CB electrons in La2NSeF [C2/m, No. 12] was studied in r2SCAN + spin-orbit coupling, where its thermoelectric power at 600 K and a carrier density of 1e+18 cm⁻³ equals -661 uV/K, its thermoelectric power at 600 K and a carrier density of 1e+19 cm⁻³ equals -464 uV/K, its thermoelectric power at 600 K and a carrier density of 1e+20 cm⁻³ equals -270 uV/K and its thermoelectric power at 600 K and a carrier density of 1e+21 cm⁻³ equals -105 uV/K.
Within r2SCAN + spin-orbit coupling, CB electrons in Sr2Sb2O2Te3 [C2/m, No. 12] (remark: The undoped crystal's own electrons and holes change the coefficient by 10 μV/K or more up to 10¹⁹ per cm³ at 600 K and up to 10²⁰ at 900 K, and the second set's often at heavier doping and lower temperature too. Those values hang on the gap, and on giving electrons and holes the same relaxation time. r2SCAN usually makes a gap too narrow. HSE06 gives these bands a gap of 0.53 eV) is found to have a thermoelectric power at 600 K and a carrier density of 1e+19 cm⁻³ of -386 uV/K, a thermoelectric power at 600 K and a carrier density of 1e+20 cm⁻³ of -230 uV/K and a thermoelectric power at 600 K and a carrier density of 1e+21 cm⁻³ of -92 uV/K.
Within r2SCAN + spin-orbit coupling, CB electrons in intermetallic MoZn7 [Fm-3m, No. 225] (remark: The undoped crystal's own electrons and holes change the coefficient by 10 μV/K or more up to 10²¹ per cm³ at 300 K, up to 10²¹ at 600 K and up to 10²¹ at 900 K, and the second set's often at heavier doping and lower temperature too. Those values, of which some even have their sign reversed, hang on the overlap, and on giving electrons and holes the same relaxation time. HSE06 gives these bands no gap) is found to have a thermoelectric power at 600 K and a carrier density of 1e+18 cm⁻³ of 4 uV/K, a thermoelectric power at 600 K and a carrier density of 1e+19 cm⁻³ of 4 uV/K, a thermoelectric power at 600 K and a carrier density of 1e+20 cm⁻³ of 4 uV/K and a thermoelectric power at 600 K and a carrier density of 1e+21 cm⁻³ of 4 uV/K.
CB electrons in calcium zirconium tin oxide (Ca2ZrSnO6) [R3, No. 146] was studied in HSE06 + spin-orbit coupling, where its thermoelectric power at 600 K and a carrier density of 1e+18 cm⁻³ equals -652 uV/K, its thermoelectric power at 600 K and a carrier density of 1e+19 cm⁻³ equals -454 uV/K, its thermoelectric power at 600 K and a carrier density of 1e+20 cm⁻³ equals -262 uV/K and its thermoelectric power at 600 K and a carrier density of 1e+21 cm⁻³ equals -102 uV/K.
Within HSE06 + spin-orbit coupling, CB electrons in GeNb3S6 [P63/mcm, No. 193] is found to have a thermoelectric power at 600 K and a carrier density of 1e+18 cm⁻³ of 21 uV/K, a thermoelectric power at 600 K and a carrier density of 1e+19 cm⁻³ of 21 uV/K, a thermoelectric power at 600 K and a carrier density of 1e+20 cm⁻³ of 22 uV/K and a thermoelectric power at 600 K and a carrier density of 1e+21 cm⁻³ of 27 uV/K.
Free holes in scandium silver germanide (ScAgGe) [P-62m, No. 189] was studied in r2SCAN + spin-orbit coupling (remark: The undoped crystal's own electrons and holes change the coefficient by 10 μV/K or more up to 10²⁰ per cm³ at 300 K, up to 10²¹ at 600 K and up to 10²¹ at 900 K, and the second set's often at heavier doping and lower temperature too. Those values, of which some even have their sign reversed, hang on the overlap, and on giving electrons and holes the same relaxation time. r2SCAN can close a real gap. HSE06 gives these bands no gap), where its thermoelectric power at 600 K and a carrier density of 1e+18 cm⁻³ equals -3 uV/K, its thermoelectric power at 600 K and a carrier density of 1e+19 cm⁻³ equals -2 uV/K, its thermoelectric power at 600 K and a carrier density of 1e+20 cm⁻³ equals 2 uV/K and its thermoelectric power at 600 K and a carrier density of 1e+21 cm⁻³ equals 50 uV/K.
Within HSE06 + spin-orbit coupling, free holes in Mg2SnSiN4 [I-42m, No. 121] is found to have a thermoelectric power at 600 K and a carrier density of 1e+18 cm⁻³ of 692 uV/K, a thermoelectric power at 600 K and a carrier density of 1e+19 cm⁻³ of 494 uV/K, a thermoelectric power at 600 K and a carrier density of 1e+20 cm⁻³ of 296 uV/K and a thermoelectric power at 600 K and a carrier density of 1e+21 cm⁻³ of 106 uV/K.
Within r2SCAN + spin-orbit coupling, holes in GaH2P3O10·2H2O [P2/c] (remark: The holes are so heavy that they may hop rather than move in bands, which the calculation assumes) is found to have a thermoelectric power at 600 K and a carrier density of 1e+18 cm⁻³ of 758 uV/K, a thermoelectric power at 600 K and a carrier density of 1e+19 cm⁻³ of 559 uV/K, a thermoelectric power at 600 K and a carrier density of 1e+20 cm⁻³ of 360 uV/K and a thermoelectric power at 600 K and a carrier density of 1e+21 cm⁻³ of 161 uV/K.
Free holes in β-Sn2P2O7 was studied in HSE06 + spin-orbit coupling (remark: The holes are so heavy that they may hop rather than move in bands, which the calculation assumes), where its thermoelectric power at 600 K and a carrier density of 1e+18 cm⁻³ equals 723 uV/K, its thermoelectric power at 600 K and a carrier density of 1e+19 cm⁻³ equals 524 uV/K, its thermoelectric power at 600 K and a carrier density of 1e+20 cm⁻³ equals 326 uV/K and its thermoelectric power at 600 K and a carrier density of 1e+21 cm⁻³ equals 128 uV/K.
Within r2SCAN + spin-orbit coupling, holes in Ba2Si3O8 [P21] (remark: The holes are so heavy that they may hop rather than move in bands, which the calculation assumes) is found to have a thermoelectric power at 600 K and a carrier density of 1e+18 cm⁻³ of 769 uV/K, a thermoelectric power at 600 K and a carrier density of 1e+19 cm⁻³ of 571 uV/K, a thermoelectric power at 600 K and a carrier density of 1e+20 cm⁻³ of 372 uV/K and a thermoelectric power at 600 K and a carrier density of 1e+21 cm⁻³ of 173 uV/K.
Within r2SCAN + spin-orbit coupling, free holes in strontium lanthanum hafnium oxide (SrLa2HfO6) [R3, No. 146] is found to have a thermoelectric power at 600 K and a carrier density of 1e+18 cm⁻³ of 817 uV/K, a thermoelectric power at 600 K and a carrier density of 1e+19 cm⁻³ of 618 uV/K, a thermoelectric power at 600 K and a carrier density of 1e+20 cm⁻³ of 420 uV/K and a thermoelectric power at 600 K and a carrier density of 1e+21 cm⁻³ of 223 uV/K.
Within HSE06 + spin-orbit coupling, free holes in kiddcreekite Cu6SnWS8 is found to have a thermoelectric power at 600 K and a carrier density of 1e+18 cm⁻³ of 711 uV/K, a thermoelectric power at 600 K and a carrier density of 1e+19 cm⁻³ of 513 uV/K, a thermoelectric power at 600 K and a carrier density of 1e+20 cm⁻³ of 316 uV/K and a thermoelectric power at 600 K and a carrier density of 1e+21 cm⁻³ of 137 uV/K.
Within HSE06 + spin-orbit coupling, CB electrons in CuAlTeS [Cc, No. 9] is found to have a thermoelectric power at 600 K and a carrier density of 1e+18 cm⁻³ of -572 uV/K, a thermoelectric power at 600 K and a carrier density of 1e+19 cm⁻³ of -377 uV/K, a thermoelectric power at 600 K and a carrier density of 1e+20 cm⁻³ of -197 uV/K and a thermoelectric power at 600 K and a carrier density of 1e+21 cm⁻³ of -69 uV/K.
Within r2SCAN + spin-orbit coupling, holes in Cd4TeSe2S [I-42m] (remark: The undoped crystal's own electrons and holes change the coefficient by 10 μV/K or more up to 10¹⁸ per cm³ at 900 K, and the second set's often at heavier doping and lower temperature too. Those values hang on the gap, and on giving electrons and holes the same relaxation time. r2SCAN usually makes a gap too narrow. HSE06 gives these bands a gap of 1.43 eV) is found to have a thermoelectric power at 600 K and a carrier density of 1e+18 cm⁻³ of 610 uV/K, a thermoelectric power at 600 K and a carrier density of 1e+19 cm⁻³ of 413 uV/K, a thermoelectric power at 600 K and a carrier density of 1e+20 cm⁻³ of 229 uV/K and a thermoelectric power at 600 K and a carrier density of 1e+21 cm⁻³ of 92 uV/K.
Holes in InSbS3 [Pnma] was studied in r2SCAN + spin-orbit coupling, where its thermoelectric power at 600 K and a carrier density of 1e+18 cm⁻³ equals 760 uV/K, its thermoelectric power at 600 K and a carrier density of 1e+19 cm⁻³ equals 562 uV/K, its thermoelectric power at 600 K and a carrier density of 1e+20 cm⁻³ equals 364 uV/K and its thermoelectric power at 600 K and a carrier density of 1e+21 cm⁻³ equals 169 uV/K.
Within r2SCAN + spin-orbit coupling, CB electrons in terbium gold germanide (TbAuGe) [P63mc, No. 186] (remark: The undoped crystal's own electrons and holes change the coefficient by 10 μV/K or more up to 10²¹ per cm³ at 300 K, up to 10²¹ at 600 K and up to 10²¹ at 900 K, and the second set's often at heavier doping and lower temperature too. Those values hang on the overlap, and on giving electrons and holes the same relaxation time. r2SCAN can close a real gap. In the DFT code and without spin-orbit coupling, HSE06 gives these bands no gap) is found to have a thermoelectric power at 600 K and a carrier density of 1e+18 cm⁻³ of -24 uV/K, a thermoelectric power at 600 K and a carrier density of 1e+19 cm⁻³ of -25 uV/K, a thermoelectric power at 600 K and a carrier density of 1e+20 cm⁻³ of -37 uV/K and a thermoelectric power at 600 K and a carrier density of 1e+21 cm⁻³ of -82 uV/K.
Within r2SCAN + spin-orbit coupling, free holes in CaBiSbO6 [P-31c, No. 163] (remark: The holes are so heavy that they may hop rather than move in bands, which the calculation assumes) is found to have a thermoelectric power at 600 K and a carrier density of 1e+18 cm⁻³ of 831 uV/K, a thermoelectric power at 600 K and a carrier density of 1e+19 cm⁻³ of 633 uV/K, a thermoelectric power at 600 K and a carrier density of 1e+20 cm⁻³ of 435 uV/K and a thermoelectric power at 600 K and a carrier density of 1e+21 cm⁻³ of 241 uV/K.
Within r2SCAN + spin-orbit coupling, free holes in beta-SnS (remark: The undoped crystal's own electrons and holes change the coefficient by 10 μV/K or more up to 10¹⁸ per cm³ at 600 K and up to 10¹⁹ at 900 K, and the second set's often at heavier doping and lower temperature too. Those values hang on the gap, and on giving electrons and holes the same relaxation time. r2SCAN usually makes a gap too narrow. HSE06 gives these bands a gap of 0.55 eV) is found to have a thermoelectric power at 600 K and a carrier density of 1e+18 cm⁻³ of 276 uV/K, a thermoelectric power at 600 K and a carrier density of 1e+19 cm⁻³ of 258 uV/K and a thermoelectric power at 600 K and a carrier density of 1e+20 cm⁻³ of 122 uV/K.
Within r2SCAN + spin-orbit coupling, free holes in MgGa2TeO6 [C2/c, No. 15] is found to have a thermoelectric power at 600 K and a carrier density of 1e+18 cm⁻³ of 814 uV/K, a thermoelectric power at 600 K and a carrier density of 1e+19 cm⁻³ of 615 uV/K, a thermoelectric power at 600 K and a carrier density of 1e+20 cm⁻³ of 417 uV/K and a thermoelectric power at 600 K and a carrier density of 1e+21 cm⁻³ of 217 uV/K.
Holes in BaSr(SeO3)2 [R-3] was studied in r2SCAN + spin-orbit coupling, where its thermoelectric power at 600 K and a carrier density of 1e+18 cm⁻³ equals 719 uV/K, its thermoelectric power at 600 K and a carrier density of 1e+19 cm⁻³ equals 521 uV/K, its thermoelectric power at 600 K and a carrier density of 1e+20 cm⁻³ equals 324 uV/K and its thermoelectric power at 600 K and a carrier density of 1e+21 cm⁻³ equals 137 uV/K.
Within HSE06 + spin-orbit coupling, CB electrons in rubidium chromium oxide (Rb2CrO4) [Pnma, No. 62] (remark: The electrons are so heavy that they may hop rather than move in bands, which the calculation assumes) is found to have a thermoelectric power at 600 K and a carrier density of 1e+18 cm⁻³ of -801 uV/K, a thermoelectric power at 600 K and a carrier density of 1e+19 cm⁻³ of -602 uV/K, a thermoelectric power at 600 K and a carrier density of 1e+20 cm⁻³ of -404 uV/K and a thermoelectric power at 600 K and a carrier density of 1e+21 cm⁻³ of -206 uV/K.
CB electrons in olivine-type Ca2SnS4 was studied in HSE06 + spin-orbit coupling, where its thermoelectric power at 600 K and a carrier density of 1e+18 cm⁻³ equals -651 uV/K, its thermoelectric power at 600 K and a carrier density of 1e+19 cm⁻³ equals -453 uV/K, its thermoelectric power at 600 K and a carrier density of 1e+20 cm⁻³ equals -257 uV/K and its thermoelectric power at 600 K and a carrier density of 1e+21 cm⁻³ equals -77 uV/K.
Within r2SCAN + spin-orbit coupling, CB electrons in calcium tin vanadium oxide (CaSnV2O8) [C2/m, No. 12] is found to have a thermoelectric power at 600 K and a carrier density of 1e+18 cm⁻³ of -776 uV/K, a thermoelectric power at 600 K and a carrier density of 1e+19 cm⁻³ of -577 uV/K, a thermoelectric power at 600 K and a carrier density of 1e+20 cm⁻³ of -379 uV/K and a thermoelectric power at 600 K and a carrier density of 1e+21 cm⁻³ of -180 uV/K.
Free holes in Ge3Si2O(PO4)6 [P-31c, No. 163] was studied in r2SCAN + spin-orbit coupling (remark: The holes are so heavy that they may hop rather than move in bands, which the calculation assumes), where its thermoelectric power at 600 K and a carrier density of 1e+18 cm⁻³ equals 784 uV/K, its thermoelectric power at 600 K and a carrier density of 1e+19 cm⁻³ equals 585 uV/K, its thermoelectric power at 600 K and a carrier density of 1e+20 cm⁻³ equals 387 uV/K and its thermoelectric power at 600 K and a carrier density of 1e+21 cm⁻³ equals 188 uV/K.